The 193Ir Mössbauer parameters of orthorhombic Ir2MoRh [Amm2] was studied in r²SCAN, where its mean isomer shift δ with respect to metallic iridium equals 0.71 mm/s.
Within r2SCAN+U+rVV10, orthorhombic BrOTi [Pmmn] (at 300 K) is found to have a grain-interior phonon thermal conductivity parallel to a at 100 nm grain size of 7.6 W/m-K, a κL ∥ b (within one 100 nm grain) of 11 W/m-K and a lattice contribution to the thermal conductivity along c within one grain of size 100 nm of 0.57 W/m-K.
Within GGA-PBEsol, rhombohedral F6GaY [R-3] (remark: without LO-TO splitting) is found to have a maximum zone-center phonon frequency (no LO-TO splitting) of 629 cm^-1.
Sr2SnZr3O9 [P4/mmm] was studied in r²SCAN, where its average electron effective mass equals 0.86 m0.
A Sr-for-Ag substitution in tetragonal Ag2HgI4 [P-42m] was studied in r2SCAN+rVV10 with HSE06 band edges, where its no. of unpaired e⁻ (charge +1) equals 0.00, its no. of unpaired e⁻ (charge 0) equals 1 and its no. of unpaired e⁻ (charge -1) equals 0.00.
Within r2SCAN+rVV10 with HSE06 band edges, an O self-interstitial in tetragonal BiClO [P4/nmm] is found to have a double donor level (+2/+1) above Ev of 0.02 eV, a double donor level (+2/+1) below Ec of 3.56 eV, a donor level (+1/0) above Ev of 0.69 eV, a donor level (+1/0) below Ec of 2.89 eV, a transition level (0/−2) above Ev of 2.60 eV and a transition level (0/−2) below Ec of 0.98 eV.
A Sc-for-Ni substitution in Cu3Au-type InNi3 (1 in 24) was studied in GGA-PBEsol, where its DOS near EF (about ±0.4 eV) equals 1.166 states/eV per atom, its spin polarization near EF equals -8.18 %, its M_tot per cell equals 1.541 μB and its maximum site-projected spin moment equals 0.163 μB.
Within r2SCAN+rVV10, Na4YbSi2Te6 [C2] is found to have a Te 5p orbital occupancy per atom of 4.7 and a centre of gravity of the occupied Te 5p states with respect to the top of the valence band of -3.34 eV.
the rhombohedral Au3Cs4 (01-18) surface [R-3m] was studied in r2SCAN+rVV10, where its vacuum work function equals 1.96 eV.
LaCeO2Cl2 [P4mm] was studied in r2SCAN+U, where its effective mass of electrons in the (001) plane equals 1.5 m0 and its electron effective mass along the c axis equals 4.3 m0.
rhombohedral Al3B8In5O24 [R-3] was studied in r²SCAN, where its ΔEf equals -2.53 eV/atom.
monoclinic LaMnNbO6Sr [P21] was studied in HSE06, on the structure from r2SCAN, where its ion-clamped dielectric constant equals 4.44.
C10H11BrClNO3 [P21] was studied in r2SCAN+rVV10, where its average partial charge on carbon by Bader partitioning equals 0.33 e, its average partial charge on hydrogen by Bader partitioning equals 0.16 e, its average partial charge on oxygen by Bader partitioning equals -1.17 e, its average partial charge on nitrogen by Bader partitioning equals -1.31 e, its average partial charge on bromine by Bader partitioning equals -0.06 e and its average partial charge on chlorine by Bader partitioning equals -0.23 e.
orthorhombic MoNi3 [Pmmm] was studied in r²SCAN, where its lowest optical-branch frequency at the BZ center (negative for an imaginary mode) equals 111.8 cm^-1.
Within r²SCAN, half-Heusler ZrCoSb [F-43m] is found to have an average volume per atom of 18.6 Å3/atom.
cubic PbTh7 [Fm-3m] was studied in r²SCAN, where its ħω_p equals 4.24 eV, its Fermi-surface rms average of vF equals 3.95 ×10⁵ m/s and its ρ·λ equals 11.5 ×10⁻¹⁶ Ω m².
Within r2SCAN+U, tetragonal CaCo2O4 [I41/a] is found to have an average volume per atom of 11.1 Å3/atom.
Within r2SCAN+U, DyMn2O5 [Pbam] is found to have a ΔEf of -2.69 eV/atom.
Within PET-OMat-S (machine-learned potential), cubic CrMn2Ni [Fm-3m] (+1.2% biaxial strain in the (001) plane) is found to have a lowest optical-branch frequency at the BZ center (negative for an imaginary mode) of 192.2 cm^-1.
The complex formed by Be at a substitutional site and a C self-interstitial in diamond (C) was studied in HSE (remark: Be_C–C_i(+2) has rearranged away from the named sites; Be_C–C_i(0) has rearranged away from the named sites), where its transition level (+2/0) above Ev equals 2.81 eV and its transition level (+2/0) below Ec equals 2.50 eV.
monoclinic Ag2B2S3Se [C2] (temperature: 300) was studied in HSE, where its phonon thermal conductivity in the direction of highest conductivity at 300 K from HSE06 Boltzmann transport calculations equals 1.96 W/m-K, its HSE06-BTE average κ_lat at 300 K with no isotope scattering equals 1.85 W/m-K, its HSE06-BTE ratio of four-phonon to total scattering for heat-conducting modes at T = 300 K equals 21.4 %, its phonon mean-free-path at a normalised accumulated thermal conductivity of 0.5 at 300 K (Peierls–Boltzmann equation, HSE06) equals 9.6 nm, its lattice contribution to the a-axis thermal conductivity at 300 K (HSE06 + BTE) equals 1.61 W/m-K and its phononic thermal conductivity κph parallel to the crystallographic b axis at 300 K from the BTE at the HSE06 level equals 1.96 W/m-K.
Within r²SCAN, tetragonal Ca4CuZn [P4/mmm] is found to have a ΔEf of -0.08 eV/atom.
Within r²SCAN, tetragonal CuSi2Zr [P4/nmm] is found to have a Tc using a Morel–Anderson pseudopotential μ* of 0.10 of 0.81 K and a Tc using a Morel–Anderson pseudopotential μ* of 0.16 of 0.00 K.
InSi18As6 [P-31m] was studied in r²SCAN, where its ρ_calc equals 3.10 g/cm3, its decomposition energy (negative if stable) equals 78 meV per atom, its cohesive energy equals 4.15 eV/atom and its electronic DOS g(EF) equals 0.21 per eV per atom.
Within r²SCAN, cubic CaSnZn2 [Fm-3m] is found to have a lowest optical-branch frequency at the BZ center (negative for an imaginary mode) of 106.0 cm^-1, a λep of 0.566 and a mean free path of electrons at 300 K of 8.592 nm.
Within HSE, an O self-interstitial in triclinic AuClO3Se [P-1] is found to have a donor level (+1/0) above Ev of 0.42 eV and a donor level (+1/0) below Ec of 2.33 eV.
Within MACE-MPA-0 (machine-learned potential), orthorhombic CoNi2Pt3V3 [Imm2] is found to have a lowest optical-branch frequency at the BZ center (negative for an imaginary mode) of -91.43 cm^-1.
monoclinic O8Ta2Zn3 [C2/c] (at 600 K) was studied in r²SCAN, where its lattice thermal conductivity along the a axis equals 3.2 W/m-K, its lattice thermal conductivity along the b axis equals 2.8 W/m-K and its κph ∥ c equals 2.9 W/m-K.
monoclinic Cr2PdRb2Te4 [Pm] was studied in r2SCAN+rVV10 (remark: the magnetic order is undecided), where its maximum atomic magnetic moment μ_max equals 3.41 μB, its saturation magnetization equals 0.28 T, its absolute value of the spin polarization at EF equals 77 % and its energetic preference for ferromagnetism over the lowest-lying alternative ordering equals 1 meV per magnetic atom.
Within r2SCAN+rVV10, C7H14O2Cl2 [P1] is found to have a linear pressure coefficient of Eg of -105 meV/GPa, a calculated bandgap volume deformation potential αV of 1.19 eV, a calculated hydrostatic deformation potential of the lowest direct gap (dE/d ln V) of 0.81 eV and a B of 11.4 GPa.
Within r²SCAN, hexagonal Co2Ga3IrZr3 [P-62m] is found to have a TN of 312 K, a mean-field critical temperature of 434 K, an asymptotic Curie temperature of 165 K, an energy span of the magnon dispersion of 282 meV and a maximum magnon velocity of 73 km/s.
monoclinic AgCu5Ni2 [C2/m] was studied in GGA-PBEsol, where its min. Cu–1NN distance equals 2.457 Å and its longest center-to-vertex distance in the Cu coordination polyhedron equals 2.658 Å.